Computed values

[DFT-HSE06] K3NdDy2Se6 (C2/m, No. 12) (remark: 4f levels left out): calculated minimum direct band gap = 3.17 eV
[HSE06 + SOC] Ag3PSe4 (Pmn2_1, No. 31): Seebeck tensor component Saa at 900 K without doping = -426 μV/K, Seebeck tensor component Sbb at 900 K without doping = -741 μV/K, intrinsic Seebeck coefficient along the c axis at 900 K = -575 μV/K
[DFT-r2SCAN] AgBiZrS4 (Imma): maximum phonon wavenumber = 335 cm^-1, highest longitudinal-optic mode frequency at the Brillouin zone centre = 335 cm^-1, average phonon frequency = 172 cm^-1, Debye temperature from the first moment of the phonon density of states = 329 K, largest gap in the vibrational density of states (VDOS) = 0 cm^-1, zero-point energy = 31.9 meV per atom
[DFT-r2SCAN] Ca2Ti6O11N2 (Cm, No. 8): electron effective mass = 2.50 m_e
[DFT-r2SCAN] Hf3Zr2N4 (C2/m, No. 12), interstitial He atom: binding energy of a single interstitial He atom = -2.92 eV, ΔV on adding one He atom = 4.8 Å³, change in the cell's net magnetic moment due to a single helium interstitial = 0.00 Bohr magnetons
[DFT-r2SCAN] Tb2Ni2Zn (Immm, No. 71): ħω_p = 3.85 eV, root-mean-square Fermi velocity = 4.31 ×10⁵ m/s, ρλ = 15.3 ×10⁻¹⁶ Ω m², ωp,min = 2.94 eV, ħω_p (max) = 5.12 eV, resistivity scaling figure of merit ρλ for the best axis = 9.66 ×10⁻¹⁶ Ω m²
[r2SCAN+U] Ce2NCl3 (Ibam): Vzz(N) = -0.60 ×10²¹ V/m², ηQ(N) = 0.23, absolute value of the nuclear quadrupole coupling constant of nitrogen = 0.298 MHz, max. NQR freq. (N) = 0.241 MHz
[r2SCAN+rVV10] amorphous zinc indium hafnium oxide (In/(Zn+In+Hf) = 0.39, Hf/(Zn+In+Hf) = 0.15) (remark: a learned potential made the glass): density = 6.888 g/cm^3, Young's modulus (Y) = 107.254 GPa, mean cation coordination number = 5.065, average bond length = 2.081 angstrom, E_form = -2.048 eV atom⁻¹
[DFT-r2SCAN] amorphous silicon phosphorus oxide (Si0.77P0.23O2.115) (remark: a learned potential made the glass): DC dielectric constant = 4.090
[DFT-PBEsol] GaAl2P2Sb (I-4m2, No. 119), at 3 GPa: average volume per atom = 22 Å³ per atom
[r2SCAN+rVV10] Ni2In3(0001) on an As2Te3(001) substrate: minimum interfacial distance = 2.30 angstrom, interface dipole Δ = -0.09 eV
[r2SCAN+U] Y2CoTiO6 (P2_1/c, No. 14), at 300 K: cubic-to-harmonic force ratio in percent at classical thermal displacements = 14, percent 4-phonon contribution to τ⁻¹ of heat-carrying phonons = 8, tunnelling contribution as a percentage of thermal conductivity = 12
[DFT-r2SCAN] Ru2Ge (Pnma, No. 62): stiffness matrix element C44 = 118 GPa, stiffness matrix element C55 = 74.8 GPa, stiffness matrix element C66 = 111 GPa
[DFT-r2SCAN] Ca4SnSb (P4/mmm, No. 123): perceptual lightness L* = 64, CIELAB red-green coordinate a* = -2, CIE 1976 b* coordinate = -2, CIELAB chroma C* = 3
[DFT-r2SCAN] Cs3RbAu2P2 (Pm, No. 6), +1.5% biaxial strain in the (001) plane: lowest zone-center optical phonon frequency (negative if imaginary) = 24.11 cm^-1
[r2SCAN+U] LiCdPuO5 (C2/c): n(Cd 4d) per atom summed over filled states = 9.9, centre of gravity of the occupied Cd 4d states with respect to the top of the valence band = -6.74 eV, n(Pu 6d) per atom summed over filled states = 1.7, centre of gravity of the occupied Pu 6d states with respect to the top of the valence band = -3.48 eV, n(Pu 5f) per atom summed over filled states = 4.7, centre of gravity of the occupied Pu 5f states with respect to the top of the valence band = -1.95 eV